| Crystal | Space group | System | Theory | Result |
|---|---|---|---|---|
| rhombohedral Bi1 S2 Ti1 | R3̄m | - | DFT-r2SCAN | average Bi Bader charge 0.42 e; average Ti Bader charge 1.76 e; average S Bader charge -1.09 e |
| cubic Ba2 O6 Sn1 Ti1 | Fm3̄m | N-on-O substitution | DD-RSH-CAM | (+1/0) charge transition level above the VBM 2.17 eV; (+1/0) charge transition level below the CBM 3.41 eV; (0/−1) charge transition level above the VBM 2.57 eV; (0/−1) charge transition level below the CBM 3.01 eV |
| orthorhombic Hg3 S1 Te2 | Imm2 | - | r2SCAN+rVV10 | shear modulus μ 13.0 GPa; Young's modulus of elasticity 35.8 GPa; transverse contraction ratio 0.37; mass per unit volume 7.83 g/cm³; bulk modulus under hydrostatic loading 47.6 GPa; universal anisotropy index A^U 1.4 |
| monoclinic C1 Ga3 N3 Si1 | Pm | - | r2SCAN+rVV10 | magnetic moment 0.0 μ_B/atom |